Formula & Space group & Method & Formation energy [eV per atom] \\
\hline
Ba2MgZn & P4/mmm & r²SCAN & -0.07 \\
Hf₂Pd₂Au & Cmcm, No. 63 & GGA-PBEsol & -0.72 \\